Simulation summary

Within MACE-MPA-0 (machine-learned potential), rhombohedral antimony (R-3m) is found to have a volume of the unit cell (hexagonal axes, 6 atoms) of 194.2 Å³.